DFT results

Calculations on C17H14CuN5S (space group P-1) with r²SCAN+rVV10 shifted to the HSE06 gap yield an onset of direct absorption at 1 per μm of 3.05 eV, a calculated onset above band gap of 0.21 eV, an onset of direct absorption at 10 per μm of 4.78 eV, a direct absorption at 589 nm of 0.00 per μm and an efficiency of an ideal solar cell 0.5 μm thick by direct absorption of 3.7 %.